Simulation summary

Calculations on LiGdSi2N4 [Pc] with DFT (r2SCAN) yield an energy of formation of -1.41 eV per atom.

With r2SCAN+rVV10, we obtain for Cd(0001) bonded to N-terminated tungsten carbide-structured TaN(0001) a work of separation of 1.48 J/m², a work of adhesion (at most twice the metal's surface energy) of 0.919 J/m², a contact angle of 0 degrees and a spacing of 2.11 Å.

Calculations on HfSnS4 [C2/m] with r2SCAN+rVV10 yield an energy above hull of 61 meV/atom, a cohesive energy of 4.85 eV/atom, a density of 5.13 g/cm³ and a formation energy with spin-orbit coupling of -1.099 eV/atom.

Calculations on Nb3GaC [Pm-3m] with DFT (r2SCAN) yield a bulk modulus of 196 GPa.

Calculations on Mg3Pd12Sb [P4/mmm] with DFT (r2SCAN) yield a resistivity times mean free path along worst axis of 20.1 ×10⁻¹⁶ Ω m².

Calculations on TlBaVSe4 [P21/m] with r2SCAN+rVV10 yield a mean Bader basin volume (Tl) of 31.4 Å³, a mean Bader basin volume (Ba) of 27.1 Å³, a mean Bader basin volume (V) of 10.6 Å³ and a mean Bader basin volume (Se) of 35.2 Å³.

Calculations on ScPt3Al2 [P4/mmm] with DFT (r2SCAN) yield an energy of formation of -1.14 eV per atom.

With SevenNet-0 (machine-learned potential), we obtain for Y2BiO2 [I4/mmm] (remark: without LO-TO splitting) a top optical phonon of 425 cm⁻¹.

With DFT (r2SCAN), we obtain for RbAu3Ga2 [Pnma] an elastic constant (C44) of 23.6 GPa, an elastic constant (C55) of 20.9 GPa and an elastic constant (C66) of 26.8 GPa.

With DFT (r2SCAN), we obtain for KOsF8 [P4/nmm] a field gradient Vzz (K) of 1.21 ×10²¹ V/m², a field gradient's asymmetry (K) of 0.00, a quadrupole coupling size (K) of 1.76 MHz and a highest NQR line (K) of 0.879 MHz.

With DFT (r2SCAN), we obtain for La4CoInTe [Cmcm] a quadrupole coupling size (In) of 24.8 MHz, a highest NQR line (In) of 4.05 MHz, a field gradient Vzz (Te) of -2.55 ×10²¹ V/m² and a field gradient's asymmetry (Te) of 0.96.

With hybrid DFT (HSE06), we obtain for a random alloy of Cd0.5Zn0.5S [P63mc] a calculated band gap with spin-orbit coupling of 2.68 eV and a calculated gap bowing of 0.68 eV.

With DFT (r2SCAN), we obtain for Ba4NiZn3 [Pmm2] a states at the Fermi level per eV per atom of its element (Ba 5d) of 0.98, a states at the Fermi level per eV per atom of its element (Ni 3d) of 0.32 and a states at the Fermi level per eV per atom of its element (Zn 3d) of 0.007.

Calculations on the interface between Y3Si5 and Si(001), with As segregation with r2SCAN with HSE06 band edges (remark: this method failed its lab check) yield an electron barrier of 0.49 eV and a hole barrier of 0.63 eV.

Calculations on a substitutional chlorine impurity at the oxygen site in La3GaO6 [Cmc21] (under growth conditions most conducive to the defect, on the 4a site at (0, 0.45, 0.7)) with r2SCAN with HSE06 band edges yield a formation energy with Fermi level at valence band top (charge +1) of -1.72 eV, a formation energy with Fermi level at valence band top (charge 0) of 2.55 eV and a formation energy with Fermi level at valence band top (charge -1) of 6.54 eV.

Calculations on Na3AcNp2Te6 [C2/m] with r2SCAN+rVV10 yield an effective density of valence states at 300 K of 1e+19 per cm³, a distance to the next valence band of its spin of 0.13 eV and a distance to the valence top of the other spin of 0.96 eV.

With r2SCAN+rVV10, we obtain for C10H10FeN4O10 [P-1] (P = 4.5 GPa) (remark: doubtful: the cells may be in different spin or electronic states, so their differences needn't come from the stated change) a largest spin moment on one atom of 3.583 μB.

With DFT (r2SCAN), we obtain for Cu3ZrO4 [P-1] an energy of formation of -1.72 eV per atom.

With hybrid DFT (HSE06), we obtain for ZrTa3N6 [P21/m] a calculated band gap of 0.00 eV.

With rMS-RPBEl, we obtain for ZrMoZn4 [F-43m] a density of states within about 0.2 eV of the Fermi level of 0.448 states/eV per atom.

With DFT (r2SCAN), we obtain for CaY2SnO6 [R3] a bulk over shear modulus of 2.18, a longitudinal sound speed of 6.55 km/s, a transverse sound speed of 3.50 km/s, a mean sound speed of 3.91 km/s, a Debye temperature of 484 K and a minimum lattice thermal conductivity of 1.3 W/(m K).

With r2SCAN+rVV10, we obtain for CrNbSe4S [P21/m] (temp. 300 K) (remark: metallic, and in good metals electrons carry most of the heat; the lattice part leaves out scattering by electrons, so may be too high) a lattice thermal conductivity within one 100 nm grain (a) of 1.1 W/(m K), a lattice thermal conductivity within one 100 nm grain (b) of 8.6 W/(m K) and a lattice thermal conductivity within one 100 nm grain (c) of 2.3 W/(m K).

Calculations on Ca2Pd3Ag [P63/mmc] with DFT (r2SCAN) yield a states at the Fermi level per eV per atom of its element (Ca 3d) of 0.27, a states at the Fermi level per eV per atom of its element (Pd 4d) of 0.23 and a states at the Fermi level per eV per atom of its element (Ag 4d) of 0.059.

With DFT (r2SCAN), we obtain for VFeRhPt [Pmmm] a bulk modulus of 217 GPa.

Calculations on MnCo2As2 [R3m] with r2SCAN+rVV10 yield an energy of formation of -0.15 eV per atom.

Calculations on Ca2AgAu4Ge3 [P-4m2] with DFT (r2SCAN) yield an interband ε2 (0.5 eV) of 75, an interband ε2 (0.75 eV) of 44, an interband ε2 (1 eV) of 22, an interband ε2 (1.25 eV) of 16, an interband ε2 (1.5 eV) of 14 and an interband ε2 (2 eV) of 16.

Calculations on CoVO4 [C2/m] with hybrid DFT (HSE06) (remark: doubtful: it includes the strain energy of another functional's geometry) yield an energy of formation of -1.90 eV per atom.

Calculations on MnIr2Ga [P4/mmm] with SevenNet-0 (machine-learned potential) (remark: doubtful: it relaxed to a cell whose proportions differ from the given one's by over 8%) yield an energy of formation of -0.31 eV per atom.

Calculations on La3SnSi [Cmmm] with DFT (r2SCAN) yield a net moment of 0.00 μB per atom.

With DFT (r2SCAN), we obtain for ordered Hf0.75Ti0.25C [Pmmm] a volume of 11.9 Å³ per atom.

With r2SCAN+rVV10 with HSE06 band edges, we obtain for a substitutional aluminum impurity at the germanium site in AgInGeTe4 [I-4] (in the growth regime where the defect forms most readily) a formation energy with Fermi level at valence band top (charge 0) of 0.69 eV and a formation energy with Fermi level at valence band top (charge -1) of 0.72 eV.

Calculations on positive charge carriers (holes) in NaHSO4 [P21/c] with r2SCAN with spin–orbit coupling (remark: The holes are so heavy that they may hop rather than move in bands, which the calculation assumes) yield a Seebeck coefficient at 300 K (doping 1e+18 per cm³) of 807 μV/K, a Seebeck coefficient at 300 K (doping 1e+19 per cm³) of 609 μV/K, a Seebeck coefficient at 300 K (doping 1e+20 per cm³) of 410 μV/K and a Seebeck coefficient at 300 K (doping 1e+21 per cm³) of 207 μV/K.